With DD-RSH-CAM, we obtain for antisite In on the Sc sublattice in InScTe3 in Cmc2_1 an ε(0/-) − E_v of 1.26 eV and an E_c − ε(0/-) of 0.07 eV.